1. SrMnRhP2 [#119]: r2SCAN G-modulus 39.1 GPa, Young's modulus 100 GPa, Poisson ratio 0.28, crystal density 5.52 g/cc, bulk modulus of elasticity 72.9 GPa, universal anisotropy index A^U 0.56
2. Tl2GaNp3O12 [P-1]: r²SCAN+U atomic volume 17.5 A^3/atom
3. TiTa3O6 (21-34) [#148], terminated by TiO2 (out of TiTa3O6) over TaO2 (out of TiTa3O6), TiTa2O4 (out of TiTa3O6), Ta3O4 (out of TiTa3O6) and TiTa3O6, from the bulk band edges: HSE06 surface ionization potential 4.13 eV
4. Fe3Co [#12], zinc-on-iron substitution (site 2 of 3), 1 in every 24 substituted: r2SCAN electronic density of states near the Fermi level (within about 0.4 eV) 0.446 states/eV per atom, near-EF spin polarization -39.64 %, total spin magnetic moment of the cell 75.38 Bohr magnetons, largest local magnetic moment (spin contribution) 2.890 Bohr magnetons
5. SnGe2As3 [C2/m]: optB86b-vdW interlayer slip barrier per unit area 4.95 meV/Å², interlayer slip barrier (harder-to-shear interface if there are two) 4.95 meV/Å²
6. hafnium orthosilicate [#141], aluminum-on-silicon substitution complexed with a phosphorus-on-silicon substitution: PBE0 (remark: Al_Si–P_Si(-2) has rearranged away from the named sites) Eb (positive means attraction) for (Al_Si–P_Si)[2-] formed from Al_Si[1-] + P_Si[1-] -0.17 eV
7. IrSe2F [#160]: r²SCAN+rVV10 E_hull 142 meV per atom, E_coh per atom 4.17 eV per atom, crystal density 7.54 g/cc, formation energy per atom including spin-orbit coupling -0.698 eV per atom
8. CdBeTe2 [Cm], electrons: r²SCAN+SOC peak relaxation-time-normalized power factor at room temperature 16 ×10¹⁰ W/(m K² s), peak relaxation-time-normalized power factor at 600 K 50 ×10¹⁰ W/(m K² s), peak relaxation-time-normalized power factor at 900 K 90 ×10¹⁰ W/(m K² s)
9. NiRhF6 [#148]: r²SCAN+U absolute difference between majority- and minority-spin VBM energies 0.16 eV, opposite-spin conduction band edge above the CBM 2.01 eV
10. CaPt2AlSi [#119]: r2SCAN first-neighbor distance r(Pt–Al) 2.45 Å, first-neighbor distance r(Pt–Si) 2.45 Å, first-neighbor distance r(Ca–Pt) 3.21 Å
11. barium zincate [#166]: r2SCAN ΔHf -2.11 eV per atom
12. pyrophanite (manganese(II) titanate): r²SCAN+U E(VB) − E(VB−1) in the spin channel of the valence-band maximum 0.11 eV